[r²SCAN+rVV10] amorphous Si26As14Te48S12 (remark: a learned potential made the glass; this method failed its lab check; its conductivities tend to be low): Allen-Feldman thermal conductivity at 100 K = 0.0992 W/m·K, Allen-Feldman thermal conductivity at 150 K = 0.104 W/m·K, Allen-Feldman thermal conductivity at 200 K = 0.107 W/m·K, Allen-Feldman thermal conductivity at 250 K = 0.109 W/m·K, Allen-Feldman thermal conductivity at 400 K = 0.111 W/m·K, Allen-Feldman thermal conductivity at 500 K = 0.111 W/m·K
[r²SCAN+rVV10] B₂O₃/Al₂O₃-doped SiO₂ glass (19.1 mol% B₂O₃ and 4.3 mol% Al₂O₃) (remark: a learned potential made the glass; this method failed its lab check; its conductivities tend to be low): Allen-Feldman thermal conductivity at 100 K = 0.400 W/m·K, Allen-Feldman thermal conductivity at 150 K = 0.551 W/m·K, Allen-Feldman thermal conductivity at 200 K = 0.660 W/m·K, Allen-Feldman thermal conductivity at 250 K = 0.741 W/m·K, Allen-Feldman thermal conductivity at 400 K = 0.892 W/m·K, Allen-Feldman thermal conductivity at 500 K = 0.950 W/m·K
[r²SCAN+rVV10] Te₈₃Ge₁₇ glass (remark: a learned potential made the glass; this method failed its lab check; its conductivities tend to be low): Allen-Feldman thermal conductivity at 100 K = 0.121 W/m·K, Allen-Feldman thermal conductivity at 150 K = 0.125 W/m·K, Allen-Feldman thermal conductivity at 200 K = 0.126 W/m·K, Allen-Feldman thermal conductivity at 250 K = 0.127 W/m·K, Allen-Feldman thermal conductivity at 400 K = 0.128 W/m·K, Allen-Feldman thermal conductivity at 500 K = 0.128 W/m·K
[r²SCAN+rVV10] Si₀.₈₁Sr₀.₁₉O₀.₆₂N₀.₇₉ glass (remark: a learned potential made the glass; this method failed its lab check; its conductivities tend to be low): Allen-Feldman thermal conductivity at 100 K = 0.374 W/m·K, Allen-Feldman thermal conductivity at 150 K = 0.563 W/m·K, Allen-Feldman thermal conductivity at 200 K = 0.705 W/m·K, Allen-Feldman thermal conductivity at 250 K = 0.811 W/m·K, Allen-Feldman thermal conductivity at 400 K = 0.999 W/m·K, Allen-Feldman thermal conductivity at 500 K = 1.06 W/m·K
[r²SCAN+rVV10] WO₃/Ga₂O₃-doped ZnO glass (14.7 mol% WO₃ and 4.7 mol% Ga₂O₃) (remark: a learned potential made the glass; this method failed its lab check; its conductivities tend to be low): Allen-Feldman thermal conductivity at 100 K = 0.413 W/m·K, Allen-Feldman thermal conductivity at 150 K = 0.522 W/m·K, Allen-Feldman thermal conductivity at 200 K = 0.594 W/m·K, Allen-Feldman thermal conductivity at 250 K = 0.642 W/m·K, Allen-Feldman thermal conductivity at 400 K = 0.717 W/m·K, Allen-Feldman thermal conductivity at 500 K = 0.740 W/m·K
[r²SCAN+rVV10] S₃₃Se₃₁Ge₁₉As₁₇ glass (remark: a learned potential made the glass; this method failed its lab check; its conductivities tend to be low): Allen-Feldman thermal conductivity at 100 K = 0.132 W/m·K, Allen-Feldman thermal conductivity at 150 K = 0.142 W/m·K, Allen-Feldman thermal conductivity at 200 K = 0.147 W/m·K, Allen-Feldman thermal conductivity at 250 K = 0.150 W/m·K, Allen-Feldman thermal conductivity at 400 K = 0.154 W/m·K, Allen-Feldman thermal conductivity at 500 K = 0.155 W/m·K
[r²SCAN+rVV10] TiO₂-Ta₂O₅-Y₂O₃-ZrO₂ glass (23.4 mol% ZrO₂, 16.9 mol% Ta₂O₅ and 13 mol% Y₂O₃, balance TiO₂) (remark: a learned potential made the glass; this method failed its lab check; its conductivities tend to be low): Allen-Feldman thermal conductivity at 600 K = 1.10 W/m·K
[r²SCAN+rVV10] Si₀.₇₈Al₀.₂₂O₁.₃₅N₀.₃₆ glass (remark: a learned potential made the glass; this method failed its lab check; its conductivities tend to be low): Allen-Feldman thermal conductivity at 100 K = 0.450 W/m·K, Allen-Feldman thermal conductivity at 150 K = 0.663 W/m·K, Allen-Feldman thermal conductivity at 200 K = 0.817 W/m·K, Allen-Feldman thermal conductivity at 250 K = 0.931 W/m·K, Allen-Feldman thermal conductivity at 400 K = 1.13 W/m·K, Allen-Feldman thermal conductivity at 500 K = 1.21 W/m·K
[r²SCAN+rVV10] Nb₂O₅-doped TiO₂ glass (17 mol% Nb₂O₅) (remark: a learned potential made the glass; this method failed its lab check; its conductivities tend to be low): Allen-Feldman thermal conductivity at 100 K = 0.485 W/m·K, Allen-Feldman thermal conductivity at 150 K = 0.697 W/m·K, Allen-Feldman thermal conductivity at 200 K = 0.851 W/m·K, Allen-Feldman thermal conductivity at 250 K = 0.962 W/m·K, Allen-Feldman thermal conductivity at 400 K = 1.15 W/m·K, Allen-Feldman thermal conductivity at 500 K = 1.21 W/m·K
[r²SCAN+rVV10] HfO₂-ZrO₂-Al₂O₃-Nb₂O₅ glass (30.5 mol% ZrO₂, 7.3 mol% Al₂O₃ and 5.6 mol% Nb₂O₅, balance HfO₂) (remark: a learned potential made the glass; this method failed its lab check; its conductivities tend to be low): Allen-Feldman thermal conductivity at 100 K = 0.402 W/m·K, Allen-Feldman thermal conductivity at 150 K = 0.572 W/m·K, Allen-Feldman thermal conductivity at 200 K = 0.702 W/m·K, Allen-Feldman thermal conductivity at 250 K = 0.797 W/m·K, Allen-Feldman thermal conductivity at 400 K = 0.954 W/m·K, Allen-Feldman thermal conductivity at 500 K = 1.00 W/m·K
[r²SCAN+rVV10] WO₃/In₂O₃-doped SnO₂ glass (13.8 mol% WO₃ and 6.4 mol% In₂O₃) (remark: a learned potential made the glass; this method failed its lab check; its conductivities tend to be low): Allen-Feldman thermal conductivity at 100 K = 0.404 W/m·K, Allen-Feldman thermal conductivity at 150 K = 0.538 W/m·K, Allen-Feldman thermal conductivity at 200 K = 0.630 W/m·K, Allen-Feldman thermal conductivity at 250 K = 0.695 W/m·K, Allen-Feldman thermal conductivity at 400 K = 0.798 W/m·K, Allen-Feldman thermal conductivity at 500 K = 0.830 W/m·K
[r²SCAN+rVV10] amorphous Sn47In40Ga13 oxide (remark: a learned potential made the glass; this method failed its lab check; its conductivities tend to be low): Allen-Feldman thermal conductivity at 100 K = 0.450 W/m·K, Allen-Feldman thermal conductivity at 150 K = 0.595 W/m·K, Allen-Feldman thermal conductivity at 200 K = 0.696 W/m·K, Allen-Feldman thermal conductivity at 250 K = 0.766 W/m·K, Allen-Feldman thermal conductivity at 400 K = 0.875 W/m·K, Allen-Feldman thermal conductivity at 500 K = 0.908 W/m·K
[r²SCAN+rVV10] amorphous Sb22As20S32Se26 (remark: a learned potential made the glass; this method failed its lab check; its conductivities tend to be low): Allen-Feldman thermal conductivity at 100 K = 0.150 W/m·K, Allen-Feldman thermal conductivity at 150 K = 0.161 W/m·K, Allen-Feldman thermal conductivity at 200 K = 0.166 W/m·K, Allen-Feldman thermal conductivity at 250 K = 0.169 W/m·K, Allen-Feldman thermal conductivity at 400 K = 0.172 W/m·K, Allen-Feldman thermal conductivity at 500 K = 0.173 W/m·K
[r²SCAN+rVV10] amorphous Si54Mg46 oxynitride with 38% N (remark: a learned potential made the glass; this method failed its lab check; its conductivities tend to be low): Allen-Feldman thermal conductivity at 600 K = 1.46 W/m·K
[r²SCAN+rVV10] ZnO-SnO₂-Ga₂O₃ glass (30.1 mol% SnO₂ and 3.6 mol% Ga₂O₃, balance ZnO) (remark: a learned potential made the glass; this method failed its lab check; its conductivities tend to be low): Allen-Feldman thermal conductivity at 100 K = 0.468 W/m·K, Allen-Feldman thermal conductivity at 150 K = 0.608 W/m·K, Allen-Feldman thermal conductivity at 200 K = 0.701 W/m·K, Allen-Feldman thermal conductivity at 250 K = 0.764 W/m·K, Allen-Feldman thermal conductivity at 400 K = 0.860 W/m·K, Allen-Feldman thermal conductivity at 500 K = 0.888 W/m·K
[r²SCAN+rVV10] Ge₂₇Se₂₆Si₂₄Te₂₃ glass (remark: a learned potential made the glass; this method failed its lab check; its conductivities tend to be low): Allen-Feldman thermal conductivity at 100 K = 0.147 W/m·K, Allen-Feldman thermal conductivity at 150 K = 0.157 W/m·K, Allen-Feldman thermal conductivity at 200 K = 0.162 W/m·K, Allen-Feldman thermal conductivity at 250 K = 0.164 W/m·K, Allen-Feldman thermal conductivity at 400 K = 0.167 W/m·K, Allen-Feldman thermal conductivity at 500 K = 0.168 W/m·K
[r²SCAN+rVV10] In₂O₃-ZnO-Al₂O₃ glass (43.8 mol% ZnO and 12.5 mol% Al₂O₃, balance In₂O₃) (remark: a learned potential made the glass; this method failed its lab check; its conductivities tend to be low): Allen-Feldman thermal conductivity at 600 K = 0.863 W/m·K
[r²SCAN+rVV10] amorphous Si66Y23P11 oxide (remark: a learned potential made the glass; this method failed its lab check; its conductivities tend to be low): Allen-Feldman thermal conductivity at 600 K = 0.857 W/m·K
[r²SCAN+rVV10] B₂O₃-SiO₂-P₂O₅ glass (34.1 mol% B₂O₃ and 17.4 mol% P₂O₅, balance SiO₂) (remark: a learned potential made the glass; the cells have voids; this method failed its lab check; its conductivities tend to be low): Allen-Feldman thermal conductivity at 100 K = 0.352 W/m·K, Allen-Feldman thermal conductivity at 150 K = 0.482 W/m·K, Allen-Feldman thermal conductivity at 200 K = 0.579 W/m·K, Allen-Feldman thermal conductivity at 250 K = 0.653 W/m·K, Allen-Feldman thermal conductivity at 400 K = 0.799 W/m·K, Allen-Feldman thermal conductivity at 500 K = 0.858 W/m·K
[r²SCAN+rVV10] amorphous In75Hf25 oxide (remark: a learned potential made the glass; this method failed its lab check; its conductivities tend to be low): Allen-Feldman thermal conductivity at 600 K = 0.900 W/m·K
[r²SCAN+rVV10] SnO₂-ZnO-Al₂O₃ glass (21.9 mol% ZnO and 9.3 mol% Al₂O₃, balance SnO₂) (remark: a learned potential made the glass; this method failed its lab check; its conductivities tend to be low): Allen-Feldman thermal conductivity at 100 K = 0.431 W/m·K, Allen-Feldman thermal conductivity at 150 K = 0.582 W/m·K, Allen-Feldman thermal conductivity at 200 K = 0.690 W/m·K, Allen-Feldman thermal conductivity at 250 K = 0.766 W/m·K, Allen-Feldman thermal conductivity at 400 K = 0.889 W/m·K, Allen-Feldman thermal conductivity at 500 K = 0.927 W/m·K
[r²SCAN+rVV10] In₀.₈₃W₀.₁₇O₁.₇₅₅ glass (remark: a learned potential made the glass; this method failed its lab check; its conductivities tend to be low): Allen-Feldman thermal conductivity at 100 K = 0.412 W/m·K, Allen-Feldman thermal conductivity at 150 K = 0.534 W/m·K, Allen-Feldman thermal conductivity at 200 K = 0.617 W/m·K, Allen-Feldman thermal conductivity at 250 K = 0.674 W/m·K, Allen-Feldman thermal conductivity at 400 K = 0.762 W/m·K, Allen-Feldman thermal conductivity at 500 K = 0.789 W/m·K
[r²SCAN+rVV10] Se₆₉Sb₂₁As₁₀ glass (remark: a learned potential made the glass; this method failed its lab check; its conductivities tend to be low): Allen-Feldman thermal conductivity at 600 K = 0.158 W/m·K
[r²SCAN+rVV10] H₀.₄₈Si₀.₃C₀.₁₇N₀.₀₅ glass (mass density 2.214 g cm⁻³) (remark: a learned potential made the glass; this method failed its lab check; its conductivities tend to be low): Allen-Feldman thermal conductivity at 100 K = 0.360 W/m·K, Allen-Feldman thermal conductivity at 150 K = 0.527 W/m·K, Allen-Feldman thermal conductivity at 200 K = 0.655 W/m·K, Allen-Feldman thermal conductivity at 250 K = 0.758 W/m·K, Allen-Feldman thermal conductivity at 400 K = 0.960 W/m·K, Allen-Feldman thermal conductivity at 500 K = 1.04 W/m·K